Mg6GaO8 [Fm-3m]
functional: r2SCAN meta-GGA
mean atomic volume: 9.9 Å³/atom

cubic GaAl3As4 [P-43m, no. 215], point defect Mg_Al, under the most favorable growth conditions for the defect
functional: r2SCAN with HSE06 band edges
formation energy at the VBM for charge state 0: 1.31 eV
formation energy at the VBM for charge state -1: 1.39 eV